Simulation summary

r²SCAN run on SrCa2Ge (space group Cmcm) finished: cohesive energy = 2.92 eV/atom, density = 2.86 g/cm³
r²SCAN+rVV10 run on orthorhombic Hg2TlF (space group Pmmn) finished: cohesive energy = 2.07 eV/atom, density = 10.47 g/cm³, formation energy with spin-orbit coupling = -0.823 eV/atom